{"formula": "B19 IrW", "xc": "r²SCAN+D3(BJ)", "unit-cell volume [Å³]": 58.89, "number of formula units Z": 2}
{"formula": "La2Sb2Y", "sg": "P4/mbm, no. 127", "xc": "DFT-r2SCAN", "unit cell volume [Å³]": 318.7, "number of atoms in the cell": 10, "volume per atom [Å³]": 31.87}
{"formula": "B2 CoGa", "sg": "Pm-3m", "xc": "DFT-r2SCAN", "unit-cell volume (Z = 1) [Å³]": 22.98, "volume per atom [Å³]": 11.49}
{"formula": "copper diphosphide", "sg": "P2_1/c, no. 14", "xc": "PET-OMAD-S (machine-learned potential)", "cell volume [Å³]": 187.2, "number of atoms in the cell": 12}
{"formula": "B2Ru3Y", "sg": "P6/mmm, no. 191", "xc": "BEEF-vdW", "unit cell volume [Å³]": 79.90, "number of formula units Z": 1}
{"formula": "AlFeO4Tl2", "sg": "I-4, no. 82", "xc": "r²SCAN+U", "unit-cell volume (16 atoms) [Å³]": 254.9}
{"formula": "CdCsLiS2", "sg": "P3m1, no. 156", "xc": "DFT-r2SCAN", "conventional cell volume (Z = 1) [Å³]": 131.3}
{"formula": "cubic CsPbBr3", "sg": "Pm-3m", "xc": "PET-OMAD-S (machine-learned potential)", "cell volume [Å³]": 202.6, "number of formula units Z": 1}
{"formula": "Nb3Ti2", "sg": "I4/mmm, no. 139", "xc": "DFT-r2SCAN", "volume of the unit cell (Z = 2) [Å³]": 175.3}
{"formula": "H2Se3TeY2", "sg": "Pm, no. 6", "xc": "r²SCAN+D3(BJ)", "volume of the conventional unit cell (8 atoms) [Å³]": 203.7}
{"formula": "Ga2TeSe", "sg": "P-6m2", "xc": "DFT (LDA)", "unit cell volume [Å³]": 209.2, "number of formula units Z": 2, "volume per atom [Å³]": 26.15}
{"formula": "Hf6MnZr2", "sg": "P-62m, no. 189", "xc": "DFT-r2SCAN", "volume of the conventional unit cell [Å³]": 195.7, "number of atoms in the cell": 9}